Crystal; Symmetry; System; Theory; Remark; Result
CuAu-ordered AsGa2Sb; -; Sb on the Ga site (SbGa); r²SCAN+rVV10 with HSE06 band edges; further charges may be stable; "zero-phonon transition energy for hole capture by the q = 0 defect 0.44 eV; relaxation energy for hole capture in charge state 0 0.20 eV; average phonon energy ⟨ħω⟩ for hole trapping at a defect of charge 0 15 meV; lower limit of the Huang-Rhys parameter for hole capture at q = 0 12.9; classical energy barrier for hole capture by multiphonon emission at charge 0 0.08 eV; emission peak energy for radiative hole capture in charge state 0 0.25 eV"
Ca2Ge3O8; C2/m; Al on the Ge site (AlGe), 4h position, fractional coordinates 0, 0.26, 0.5; r²SCAN with HSE06 band edges; further charges may be stable; "ZPL of the conduction-band-to-defect transition (initial charge state 0) 3.44 eV; Franck–Condon shift for electron capture at charge 0 1.24 eV; ⟨ħω⟩ (e⁻ capture, initial q = 0) 61 meV; lower bound on the HR factor for electron capture at charge 0 20.4; classical electron capture barrier for charge state 0 0.98 eV; peak photon energy emitted if electron capture by the 0 charge state is radiative 2.20 eV"
BiCu3S3; P2_12_12_1; interstitial Cu (Cu(i)); r²SCAN with HSE06 band edges; -; "zero-phonon transition energy for hole capture by the q = 0 defect 1.23 eV; relaxation energy for hole capture in charge state 0 0.29 eV; average phonon energy ⟨ħω⟩ for hole trapping at a defect of charge 0 10 meV; lower limit of the Huang-Rhys parameter for hole capture at q = 0 28.2; classical energy barrier for hole capture by multiphonon emission at charge 0 0.74 eV; emission peak energy for radiative hole capture in charge state 0 0.93 eV"
cubic potassium cesium antimonide; -; Sn on the Sb site (SnSb); r²SCAN+rVV10 with HSE06 band edges; -; "zero-phonon transition energy for hole capture by the q = -1 defect 1.14 eV; relaxation energy for hole capture in charge state -1 0.26 eV; average phonon energy ⟨ħω⟩ for hole trapping at a defect of charge -1 14 meV; lower limit of the Huang-Rhys parameter for hole capture at q = -1 19.0; classical energy barrier for hole capture by multiphonon emission at charge -1 0.74 eV; emission peak energy for radiative hole capture in charge state -1 0.88 eV"
YF3; P63/m; interstitial H; r²SCAN with HSE06 band edges; -; "zero-phonon transition energy for hole capture by the q = 0 defect 6.60 eV; relaxation energy for hole capture in charge state 0 4.92 eV; emission peak energy for radiative hole capture in charge state 0 1.68 eV; emission linewidth at room temperature for hole capture by the 0 charge state 1.22 eV"
HoAsO4; I41/amd; Ce on Ho's site; r²SCAN with HSE06 band edges; -; "zero-phonon transition energy for hole capture by the q = 0 defect 3.22 eV; relaxation energy for hole capture in charge state 0 0.81 eV; average phonon energy ⟨ħω⟩ for hole trapping at a defect of charge 0 70 meV; lower limit of the Huang-Rhys parameter for hole capture at q = 0 11.7; classical energy barrier for hole capture by multiphonon emission at charge 0 1.78 eV; emission peak energy for radiative hole capture in charge state 0 2.41 eV"
Bi4Se3S3; Pmc21; S on Bi's site, site 2b at 0.5 0.21 0.65; r²SCAN+rVV10 with HSE06 band edges; further charges may be stable; "zero-phonon transition energy for hole capture by the q = -1 defect 0.93 eV; relaxation energy for hole capture in charge state -1 0.31 eV; average phonon energy ⟨ħω⟩ for hole trapping at a defect of charge -1 14 meV; lower limit of the Huang-Rhys parameter for hole capture at q = -1 21.9; classical energy barrier for hole capture by multiphonon emission at charge -1 0.31 eV; emission peak energy for radiative hole capture in charge state -1 0.62 eV"
cubic lanthanum(III) oxide; -; Y on the La site (YLa), at (0, 0, 0), Wyckoff 8a; r²SCAN with HSE06 band edges; -; "ZPL of the conduction-band-to-defect transition (initial charge state +1) 4.38 eV; Franck–Condon shift for electron capture at charge +1 1.10 eV; ⟨ħω⟩ (e⁻ capture, initial q = +1) 46 meV; lower bound on the HR factor for electron capture at charge +1 24.0; classical electron capture barrier for charge state +1 2.45 eV; peak photon energy emitted if electron capture by the +1 charge state is radiative 3.28 eV"